| compound | space group | method | result |
|---|---|---|---|
| Cu2Ga2SeS3 | C2 | r²SCAN | unit cell volume 309.4 Å³; number of formula units Z 2 |
| Ag2O | Fm-3m | GGA-PBEsol | unit cell volume (Z = 4) 181.3 Å³; volume per atom 15.11 Å³ |
| Cs2Zn3N2S | P6/mmm | MACE-MPA-0 (machine-learned potential) | unit cell volume (Z = 1) 237.8 Å³ |
| TiHfSb | I4/mmm | PET-MAD-S 1.6 (machine-learned potential) | unit cell volume 250.2 Å³; number of formula units Z 4; volume per atom 20.85 Å³ |
| Tl2CdSnTe4 | I-42m | r²SCAN | unit cell volume (Z = 2) 543.8 Å³ |
| RuIrSi4 | R-3m | GGA-PBEsol | unit cell volume (hexagonal axes, Z = 3) 269.2 Å³ |
| Cr2OTeI2 | Pmm2 | rev-vdW-DF2 | unit cell volume 151.7 Å³; number of formula units Z 1 |
| TlGaTi2S6 | Pmm2 | GGA-PBEsol | unit cell volume (Z = 1) 227.5 Å³ |